DFT results

Within DFT (r2SCAN), La<sub>2</sub>Ni<sub>3</sub>RuGe<sub>4</sub> in P-4m2 is found to have a DOS at the Fermi level of 0.43 per eV per atom. Ba<sub>2</sub>Au<sub>3</sub>Sn<sub>4</sub>Sb in P-4m2 was studied in DFT (r2SCAN), where its unscreened free-carrier plasma energy ħω_p equals 3.56 eV, its minimum unscreened plasma energy over polarizations equals 1.71 eV, its ħω of the lowest plasmon equals 11.14 eV, its plasmonic quality factor −ε<sub>1</sub>/ε<sub>2</sub> at 633 nm equals 0.19, its α<sub>s</sub> (opaque sample) equals 40 % and its daylight transmittance of a 10 nm film equals 24 %. SrNiO3 in P63mc was studied in r²SCAN and r²SCAN+U (remark: signs depend on the cell's orientation), where its ionic part of the EO coefficient r<sub>33</sub> equals 3.50 pm/V, its ionic part of the EO coefficient r<sub>13</sub> equals 2.92 pm/V and its ionic part of the EO coefficient r<sub>51</sub> equals 0.42 pm/V. Within r²SCAN+rVV10, CuZn<sub>2</sub>GaTe<sub>4</sub> in I-42m (at a temperature of 300 K) is found to have a median heat-carrier MFP of 190 nm, a thermal-conductivity-weighted median phonon group velocity of 2.1 km/s and a median heat-carrier lifetime of 92 ps. Within r²SCAN+rVV10, Nb2N3 in P-4m2 is found to have a cell volume per atom of 10 Å^3/atom. Within DFT (r2SCAN), Y<sub>3</sub>Ni<sub>2</sub>Cu in P4/mmm is found to have a cell volume per atom of 20 Å^3/atom. Within DFT (r2SCAN), BaLa<sub>2</sub>Rh in R-3m is found to have a volume scaling exponent of the magnetic moment of -0.37 and a bulk modulus of elasticity of 18.9 GPa. Within PET-MAD-S 1.6 (machine-learned potential), MgYPt<sub>2</sub> in P4/mmm is found to have a B<sub>0</sub> of 104 GPa. La2Pt4AuAl3 in P-4m2 was studied in DFT (r2SCAN), where its enthalpy of formation equals -1.1 eV atom⁻¹. Within DFT (r2SCAN), Ba<sub>2</sub>Gd(CO<sub>3</sub>)<sub>2</sub>F<sub>3</sub> in Pbcn is found to have an absolute difference between majority- and minority-spin VBM energies of 0.07 eV and an absolute difference between majority- and minority-spin CBM energies of 1.19 eV. PdSe2 in P21/c was studied in r²SCAN+rVV10 shifted to the HSE06 gap, where its calculated energy difference ΔE (absorption onset minus band gap) equals 0.43 eV, its optical absorption edge at 10 μm⁻¹ (direct transitions only) equals 1.89 eV, its α at 589 nm (direct transitions only) equals 20 per μm and its ideal solar cell efficiency for a 0.5 μm thick absorber with direct absorption only equals 20.9 %. Within DFT (r2SCAN), Ti3VGa2 in P-3m1 is found to have an orbital-resolved DOS at E<sub>F</sub> for Ti 3d (eV⁻¹ per Ti atom) of 1.01, an orbital-resolved DOS at E<sub>F</sub> for V 3d (eV⁻¹ per V atom) of 0.94, an orbital-resolved DOS at E<sub>F</sub> for Ga 4s (eV⁻¹ per Ga atom) of 0.013 and an orbital-resolved DOS at E<sub>F</sub> for Ga 4p (eV⁻¹ per Ga atom) of 0.089. A random substitutional alloy of Ca<sub>0.108</sub>Sr<sub>0.892</sub>O in Fm-3m was studied in hybrid DFT (HSE06), where its calculated band gap with SOC equals 4.81 eV, its calculated min. direct gap equals 4.95 eV and its calculated band gap bowing parameter equals 0.21 eV. Within r²SCAN, from the optical spectrum, Sc<sub>6</sub>HfZr<sub>6</sub>TaN<sub>16</sub> in R-3m is found to have a conduction-electron plasma energy of 4.00 eV. Within DFT (r2SCAN), Mg<sub>2</sub>TaRh<sub>5</sub>B<sub>2</sub> in P4/mbm is found to have a mean net atomic charge of Mg from Bader analysis of 1.64 e, a mean net atomic charge of Ta from Bader analysis of 1.37 e, a mean net atomic charge of Rh from Bader analysis of -0.89 e and a mean net atomic charge of B from Bader analysis of -0.09 e. The (10-11) surface of Ti3Ru4Zn in R-3m (ending in half a plane of Zn over Ru) was studied in DFT (r2SCAN), where its average surface stress (f<sub>xx</sub> + f<sub>yy</sub>)/2 (positive in tension) equals 2.2 N/m.